Calculated properties

Crystal; Symmetry; System; Theory; Remark; ΔE_f [eV]
HfNi2Si2; I4/mmm; neutral Si vacancy, Si-rich; r2SCAN; -; 2.72
Hf5ZrC3N3; Amm2; neutral Zr-on-Hf antisite (next to 4 C and 2 N), 24-atom supercell, elemental reference states; r²SCAN+SOC; doubtful: it includes the strain energy of another functional's geometry; 0.09
BaMgRhIn3; Pmma; neutral In vacancy, Wyckoff position 2f at (0.25, 0.5, 0.05), in the In-rich limit; r2SCAN; -; 1.45
Sn2Ge5; P-1; neutral Sn vacancy (next to 2 Ge and 2 Sn), 28-site supercell, μ_Sn at the Sn-rich limit; HSE06; doubtful: it includes the strain energy of another functional's geometry; 2.26
B6As5Sb; Pm; neutral As vacancy (site 1 of 5), 48-atom supercell, elemental reference states; PBEsol; -; 5.73
Cd3Zn3Se5Te; Cm; neutral Se vacancy (site 5 of 5), 36-atom cell, from the pure elements; r2SCAN; -; 2.73
ordered In0.6Al0.4N; R-3m; neutral In-on-Al antisite, 70-atom supercell, elemental reference states; LDA; doubtful: it includes the strain energy of another functional's geometry; 2.96
La5As4Bi; R-3m; neutral La vacancy (site 2 of 3), 40-atom supercell, elemental reference states; vdW-DF2; doubtful: it includes the strain energy of another functional's geometry; 4.56
stannite-type Cu2HgSnS4; -; neutral Hg vacancy, Hg-rich; r2SCAN; -; 0.97
ε-Cu3Sn; Pmmn; neutral Cu vacancy, in the copper-rich limit, 4e position at fractional coordinates 0.25, 0.5, 0.66; r2SCAN; -; 0.30
Pt7Cu2; P-31m; neutral Cu vacancy, 27-site supercell, μ_Pt at the Pt-rich limit; HSE06; doubtful: it includes the strain energy of another functional's geometry; 0.85
ScRuP; P-62m; neutral P vacancy, Wyckoff 1a, (x, y, z) = (0, 0, 0), P-rich chemical potentials; r2SCAN; -; 3.08
YB2C; Pbam; neutral Y vacancy, Y-rich; r2SCAN; -; 4.04
NbRu3Co2Al4; P4mm; neutral Ru vacancy (next to 8 Al, 1 Co and 5 Ru), 40-atom supercell, elemental reference states; PET-OMat-S (machine-learned potential); -; 1.52
Ca3IrO6; P21/c; neutral Ca vacancy, site 2a at 0 0 0, Ca-rich; r2SCAN; -; 8.07
ordered Mg0.9375Zn0.0625O; P4/mmm; neutral O vacancy, Wyckoff position 4k (0.25, 0.25, 0.5), O-rich limit; r2SCAN; -; 6.60
HfGe3Si2N8; C2/m; neutral Si-on-Ge antisite (6-fold site), 28-atom supercell, elemental reference states; PBEsol; -; -2.38
ZrFeRhGa; F-43m; neutral Fe vacancy, 32-atom cell, from the pure elements; PBEsol; -; 0.33
TiPdGe; P-62m; neutral Pd vacancy, Pd-rich; r2SCAN; -; 1.58
AgI; P63mc; neutral I vacancy (site 2 of 2), 32-atom cell, I-rich; SCAN+rVV10; doubtful: it includes the strain energy of another functional's geometry; 2.97
Ba7BiSb2O2; I4/mmm; neutral Sb vacancy, 24-atom supercell, elemental reference states; PBEsol; -; 3.76
KAgZrF6; P312; neutral native K interstitial, 27-atom supercell, elemental reference states; optB86b-vdW; doubtful: it includes the strain energy of another functional's geometry; -2.24
Dy2Pd2Pb; P4/mbm; neutral Dy vacancy, Dy-rich; r2SCAN; -; 3.24
Mg3Hf3Zr; P63/m; neutral Zr-on-Mg antisite, 28-atom cell, from the pure elements; r2SCAN; -; -0.07